First-principles data

| crystal | symmetry | functional | result |
|---|---|---|---|
| AtBr3Ca2 | R-3m, #166 | r2SCAN+rVV10 | volume of the unit cell (hexagonal axes, 36 atoms) 1283 Å³; volume per atom 35.64 Å³ |
| As2GaIn | R-3m, #166 | PBE | volume of the unit cell (hexagonal axes) 259.9 Å³; number of formula units Z 3 |